Computed values

Calculations on the (101) face of MgCaP2O7 (P-1) (terminated by 2 O, with Mg beneath) with DFT (r2SCAN) yield a surface formation energy of 0.47 J/m^2.
Calculations on AgEuSF (P4/nmm) with SevenNet-0 (machine-learned potential) yield an incompressibility of 64 GPa.
With DFT (r2SCAN), we obtain for Mg2RuZn3 intermetallic (R-3m) an absorption cross section per particle volume (C_abs/V) for a small sphere immersed in water, 400 to 700 nm of 12 μm²/μm³ and an absorption cross section per particle volume (C_abs/V) for a small sphere immersed in water, 700 to 1350 nm of 6.1 μm²/μm³.
Calculations on a (110) thin film of cesium thallium manganese chloride Cs2TlMnCl6 (~8 Å thick, indexed on the ordered crystal's axes) with hybrid DFT (HSE06) yield a largest local spin magnetic moment μ_spin of 3.798 Bohr magnetons.
Calculations on the lanthanum yttrium vanadium oxide LaYV2O8 (I-4m2) with DFT (r2SCAN) yield a Fröhlich coupling constant α_h of 4.3 and a Fröhlich α for electrons of 2.9.
Calculations on Y4P3Bi (Pm-3m) (under 1 GPa) with DFT (r2SCAN) yield a cell parameter a of 5.833 Å, a crystal density of 5.500 g/cc, an average nearest-neighbor distance of 2.917 Å, a shortest Bi–neighbor distance in the first coordination shell of 2.917 Å, a maximum distance from Bi to its first-shell neighbors of 2.917 Å and a relative volume change of -1.257 %.
With hybrid DFT (HSE06), we obtain for Ga4NPAs2 (P3m1) a calculated electronic band gap of 0.00 eV.
Calculations on ordered Ba0.5Sr0.5YSe3 (Cm) with DFT (PBEsol) (remark: doubtful) yield a direction-averaged hole mass m_h (harmonic mean) of 0.632 m₀.
With DFT (r2SCAN), we obtain for the zirconium zinc aluminum nitride Zr4ZnAlN2 (P-6m2) a calculated electronic band gap of 0.00 eV.
Calculations on Ga3O3N (P-6) with DFT (r2SCAN) yield a N 2p orbital occupancy per atom of 4.4 and a band center ε_2p − E_VBM of occupied N states of -2.06 eV.
With DFT (r2SCAN), we obtain for PrSbO4 (P2_1/c) a per-axis rms displacement of Pr atoms from equilibrium at 298 K of 0.072 Å, a per-axis rms displacement of Sb atoms from equilibrium at 298 K of 0.056 Å and a per-axis rms displacement of O atoms from equilibrium at 298 K of 0.084 Å.
With r2SCAN, from the optical spectrum, we obtain for the gallium germanide Ga5Ge (Cmmm) an ω_p,intra of 10.86 eV.